DFT results

At the r²SCAN level, NbNi2Ru [P4/mmm] shows a 4d-projected local density of states at the Fermi level per eV per niobium atom of 0.22, a 3d-projected local density of states at the Fermi level per eV per nickel atom of 0.80 and a 4d-projected local density of states at the Fermi level per eV per ruthenium atom of 0.60.
According to r²SCAN, Y6Au2Al intermetallic [Immm, No. 71] has a calculated E_gap with SO coupling of 0.00 eV.
According to r2SCAN+rVV10, CsAg3SeS [P3m1] has an energy above hull (E_hull) of 40 meV atom⁻¹, an E_coh per atom of 3.16 eV per atom and a crystal density of 5.21 g/cm3.
According to r²SCAN, CuInTiSe2S [Cmcm, No. 63] has a reflectivity for light of wavelength 450 nm of 37 %, a reflectivity for light of wavelength 550 nm of 40 %, a reflectivity for light of wavelength 633 nm of 46 % and a reflectivity for light of wavelength 650 nm of 47 %.
At the r2SCAN+rVV10 level, FrCdP (francium cadmium phosphide) [P4/nmm, No. 129] shows an energy above hull (E_hull) of 0.0 meV atom⁻¹, a crystal density of 6.66 g/cm3 and a ΔH_f (incl. SOC) of -0.450 eV per atom.
At the r2SCAN+rVV10 level, amorphous Hf54Al23Sr23 oxynitride with 50% N (remark: a learned potential made the glass) shows a harmonic specific heat at 500 K of 0.361 J g⁻¹ K⁻¹ and a harmonic specific heat at 600 K of 0.374 J g⁻¹ K⁻¹.
According to SevenNet-0 (machine-learned potential), TaWMo2 intermetallic [C2/m, No. 12] has a bulk modulus K of 261 GPa.
At the r²SCAN level, Ce4PuN5 (cerium plutonium nitride) [I4/mmm, No. 139] shows a nearest-neighbour bond length d(Ce–N) of 2.50 angstrom and a nearest-neighbour bond length d(Pu–N) of 2.51 angstrom.
According to r2SCAN+rVV10, GeSiTe3 [P-31m, No. 162] has a CIELAB lightness of 68, a color coordinate a* of 0.00, a yellowness (b*) of -8 and a CIELAB chroma C* of 8.
At the r²SCAN level, NiBe2B (nickel beryllium boride) [Pnma, No. 62] shows a magnetic moment of 0.00 μ_B/atom.
According to HSE06, rhenium at the silicon position in a-Si2N2O (mean over sites) (remark: this method missed its lab check in oxides; a learned potential made the glass; only 3 of 6 sites gave a value; often inside a band) has a vertical trap level above the valence band edge for q = +1 → +2 of -0.50 eV and a vertical defect level below E_c, charge state +1 to +2 of 5.33 eV.
According to r²SCAN, ScPd6Ga intermetallic [Cmmm, No. 65] has an optical dielectric constant (real part, 633 nm) of 1.0 and an imaginary relative permittivity (2nk) at 633 nm of 26.
According to a fit to the RPA's screening (on r2SCAN's bands), Cs2ZnTiO4 (cesium zinc titanium oxide) [I-4, No. 82] has an inverse screening length of 1.32 Å⁻¹.
According to HSE06, a silicon-site vacancy in La4Si2O7Se3 [I41/amd, No. 141] has a (-2/-4) defect level above the top of the valence band of 1.35 eV and a (-2/-4) defect level below the bottom of the conduction band of 1.98 eV.
At the r2SCAN+rVV10 level, Ba6Au2Al intermetallic [Fmmm, No. 69] shows a rigidity modulus of 9.3 GPa, a modulus of elasticity in tension of 23.8 GPa, a lateral contraction ratio ν of 0.28, a crystal density of 5.47 g/cm3, a bulk modulus under hydrostatic loading of 17.6 GPa and an A_U of 0.56.
At the r2SCAN+rVV10 level, Sn3Cl2Br4 [P-3m1] shows a cell length a of 4.330 angstrom, a c-axis length of 17.87 angstrom, a crystal density of 4.273 g/cm3 and a nearest-neighbor distance averaged over all atoms of 2.938 angstrom.
According to r2SCAN with independent particles and HSE06's gap, where absorption reaches 1 per μm, Ga5As5H5I2BrCl2 [Pmn21, No. 31] has a threshold energy hν for an absorption coefficient of 1 per micron of 2.49 eV.
At the r²SCAN level, Ti4Ir5Zn [P4/mmm] shows an electric field gradient V_zz at Zn of -0.60 ×10²¹ V/m², an EFG asymmetry parameter η at the Zn site of 0.00, an abs(C_Q) for Zn of 1.76 MHz and a highest Zn NQR frequency of 0.527 MHz.
According to r²SCAN, the (01-12) surface plane of InCrO3 (indium chromium oxide) [R-3, No. 148] has a surface energy σ of 1.45 J m⁻².
According to SCAN+rVV10, erbium at the yttrium position in YRhH6 (yttrium rhodium hydride) [R-3m, No. 166] (1 in 4) has a calculated maximum bandgap in the neighbourhood of the Fermi energy of 1.033 eV and a calculated energy gap between occupied and unoccupied states of 0.150 eV.
At the r²SCAN level, TlF3 [Pnma] shows a maximum polar LO phonon wavenumber of 516 cm-1.
According to HSE06 + spin-orbit coupling, electrons in rock-salt YP [Fm-3m] has a largest ratio of power factor to scattering time at 300 K of 3.5 ×10¹⁰ W/(m K² s), a largest ratio of power factor to scattering time at 600 K of 13 ×10¹⁰ W/(m K² s) and a largest ratio of power factor to scattering time at 900 K of 27 ×10¹⁰ W/(m K² s).
At the r2SCAN+U+rVV10 level, CsV2Br8 [P-1] shows a ⟨q_Bader⟩(Cs) of 0.87 e, a ⟨q_Bader⟩(V) of 1.63 e and a ⟨q_Bader⟩(Br) of -0.52 e.
At the r²SCAN level, BaSr2UO6 (barium strontium uranium oxide) [Pc, No. 7] shows a hole effective mass along the b axis of 3.3 m₀, a hole effective mass at 2° from the a axis of 3.3 m₀ and a hole mass 2° off the ab-plane normal of 7.2 m₀.
According to MN12-SX, BaGeTeO6 [P-6c2] has a calculated direct band gap of 5.295 eV.
According to r²SCAN, Cu3ZnGe [P-1] has a CIELAB lightness of 87, a color coordinate a* of 0.00, a yellowness (b*) of 5 and a CIELAB chroma C* of 5.
According to r2SCAN + spin-orbit coupling, electrons in SrP [P-62m] (remark: The undoped crystal's own electrons and holes change the coefficient by 10 μV/K or more up to 10¹⁸ per cm³ at 900 K, and the second set's often at heavier doping and lower temperature too. Those values hang on the gap, and on giving electrons and holes the same relaxation time. r2SCAN usually makes a gap too narrow. HSE06 gives these bands a gap of 1.12 eV) has a Seebeck coefficient S at T = 900 K and doping concentration 1e+18 cm⁻³ of -383 uV/K, a Seebeck coefficient S at T = 900 K and doping concentration 1e+19 cm⁻³ of -411 uV/K, a Seebeck coefficient S at T = 900 K and doping concentration 1e+20 cm⁻³ of -238 uV/K and a Seebeck coefficient S at T = 900 K and doping concentration 1e+21 cm⁻³ of -128 uV/K.
According to r²SCAN, the (001) surface plane of Mg2TiO4 (magnesium titanium oxide) [P4122, No. 91] (terminated by half a layer of Mg over O, from the bulk band edges) has an E_vac − E_VBM of 6.50 eV.
At the HSE06 level, C25H32N2O7 [P1] shows a calculated direct band gap of 5.14 eV and a calculated E_gap with SO coupling of 5.14 eV.
According to BEEF-vdW, a neutral Ta vacancy in TaZnAl2 [P4/mmm] (32-atom cell) has an electronic DOS in a window of about ±0.4 eV centered on the Fermi energy of 0.335 states/eV per atom.
At the r²SCAN level, CoCu3Al8 [C222] (remark: doubtful) shows an electronic DOS in a window of about ±0.4 eV centered on the Fermi energy of 0.354 states/eV per atom.
At the HSE06 + spin-orbit coupling level, MgIn2SnAs4 [I-42m] shows a ratio of a-axis electrical conductivity to relaxation time at 600 K without doping of 0.00085 ×10¹⁸ per Ω m s, a ratio of a-axis electrical conductivity to relaxation time at 900 K without doping of 0.025 ×10¹⁸ per Ω m s, a c-axis electrical conductivity per relaxation time σ/τ of the undoped material at 600 K of 0.00081 ×10¹⁸ per Ω m s and a c-axis electrical conductivity per relaxation time σ/τ of the undoped material at 900 K of 0.024 ×10¹⁸ per Ω m s.